Simulation summary

crystal	space group	functional	ε_2^inter(0.5 eV)	ε_2^inter(0.75 eV)	ε_2^inter(1 eV)	ε_2^inter(1.25 eV)	ε_2^inter(1.5 eV)	ε_2^inter(2 eV)
triclinic BrHg₄In	P-1, triclinic	r²SCAN	9.0	12	16	16	19	22